First-principles data

Task: estimate the r2SCAN result for Hf$_2$CoIrAs$_2$ (Pm).
Answer: formation energy from the elements -0.88 eV per atom

Q: What does r2SCAN+rVV10 give for Tl$_2$SnCl$_4$F$_2$ (C2/m)?
A: The formation energy from the elements is -1.69 eV per atom.

Q: What does HSEsol give for Cd$_3$ZnTe$_4$ (P$\bar{4}$3m)?
A: The formation energy from the elements is -0.55 eV per atom.

Task: estimate the SCAN result for K$_4$Ge(P$_2$S$_6$)$_2$ (C2/c).
Answer: formation energy from the elements -0.80 eV per atom

Task: estimate the HSE06 result for Ga$_2$SbNAs$_2$ (P3m1) (remark: doubtful: it includes the strain energy of another functional's geometry).
Answer: formation energy from the elements 0.13 eV per atom

Task: estimate the r2SCAN result for Ga5Al3 (C2/m).
Answer: formation energy from the elements 0.11 eV per atom

Task: estimate the r2SCAN result for the random-alloy phase of PdSiSn (Sn fraction 0.75) (Pnma).
Answer: formation energy from the elements -0.47 eV per atom

Q: What does r2SCAN+rVV10 give for Zr4Te3SeH4I4 (R3m)?
A: The formation energy from the elements is -1.11 eV per atom.

Q: What does PET-OMat-S (machine-learned potential) give for Ru$_5$Co$_3$ (Im$\bar{3}$m)?
A: The formation energy from the elements is 0.43 eV per atom.

Q: What does r2SCAN give for Sn$_5$Ge$_3$O$_8$ (Pmm2) (remark: doubtful: it includes the strain energy of another functional's geometry)?
A: The formation energy from the elements is -1.31 eV per atom.

Task: estimate the r2SCAN result for K$_4$UO$_2$(PO$_4$)$_2$ (P4$_2$/nmc).
Answer: formation energy from the elements -2.70 eV per atom

Task: estimate the rev-vdW-DF2 result for KZn4B3O9 (P2/c).
Answer: formation energy from the elements -2.05 eV per atom

Q: What does PET-OMat-S (machine-learned potential) give for CuHg$_2$AlSe$_4$ (I$\bar{4}$2m)?
A: The formation energy from the elements is -0.40 eV per atom.

Q: What does r2SCAN+D3(BJ) give for V$_4$AuC$_2$S (P$\bar{6}$m2)?
A: The formation energy from the elements is -0.70 eV per atom.

Q: What does r2SCAN give for CaCoNb2N4 (Cmcm)?
A: The formation energy from the elements is -1.05 eV per atom.

Q: What does r2SCAN+U give for elpasolite Rb$_2$NaCrF$_6$?
A: The formation energy from the elements is -3.15 eV per atom.

Q: What does r2SCAN+U give for Sr3CrTi2O9 (C2/m)?
A: The formation energy from the elements is -3.18 eV per atom.

Task: estimate the r2SCAN+rVV10 result for C8H12N6O3 (P-1).
Answer: formation energy from the elements -0.32 eV per atom

Q: What does r2SCAN give for Zr$_2$Ni$_2$Ga (P4/mbm)?
A: The formation energy from the elements is -0.57 eV per atom.

Q: What does HSE06 give for WRu3FeSi5 (P4mm)?
A: The formation energy from the elements is -0.40 eV per atom.

Task: estimate the PET-MAD-S 1.6 (machine-learned potential) result for PdCd$_2$Cu$_2$Au$_2$ (Pmm2) (1 + 1 superlattice).
Answer: formation energy from the elements -0.09 eV per atom

Q: What does revTPSS give for cementite (Fe$_3$C) (Pnma)?
A: The formation energy from the elements is 0.01 eV per atom.
Experimentally, it has a formation enthalpy of 25.1 kJ/mol (298 K).

Task: estimate the rev-vdW-DF2 result for D022 VNi$_3$.
Answer: formation energy from the elements -0.26 eV per atom

Q: What does r2SCAN give for Ba$_2$SrTi$_3$O$_9$ (Cmm2)?
A: The formation energy from the elements is -3.42 eV per atom.

Task: estimate the r2SCAN result for IrGaS (Pmn2$_1$).
Answer: formation energy from the elements -0.52 eV per atom

Task: estimate the r2SCAN result for FeRh$_4$Pt (P4/mmm).
Answer: formation energy from the elements -0.05 eV per atom

Q: What does HSE06 give for CsKMnCl$_4$Br$_2$ (I$\bar{4}$m2)?
A: The formation energy from the elements is -1.43 eV per atom.

Q: What does r2SCAN+U give for La$_2$NiRhO$_6$ (P2$_1$/c)?
A: The formation energy from the elements is -2.51 eV per atom.

Task: estimate the PBEsol result for CoNiCuAl$_3$ (Pmmm) (1 + 1 superlattice).
Answer: formation energy from the elements -0.51 eV per atom

Q: What does r2SCAN give for Y$_6$Ni$_2$Sb (Immm)?
A: The formation energy from the elements is -0.45 eV per atom.

Q: What does r2SCAN give for La12Ga5Al (Immm)?
A: The formation energy from the elements is -0.42 eV per atom.

Q: What does r2SCAN+D3(BJ) give for LuAuO2 (P63/mmc)?
A: The formation energy from the elements is -2.43 eV per atom.